Hf3ZrCN3 (Pm-3m); DFT-r2SCAN; imaginary dielectric function ε_2 (interband only) at 3 eV: 1.8; imaginary dielectric function ε_2 (interband only) at 5 eV: 5.0
BaScPd2Ga2 (P-3m1); DFT-r2SCAN; imaginary dielectric function ε_2 (interband only) at 0.5 eV: 67; imaginary dielectric function ε_2 (interband only) at 0.75 eV: 35; imaginary dielectric function ε_2 (interband only) at 1 eV: 18; imaginary dielectric function ε_2 (interband only) at 1.25 eV: 19; imaginary dielectric function ε_2 (interband only) at 1.5 eV: 15; imaginary dielectric function ε_2 (interband only) at 2 eV: 12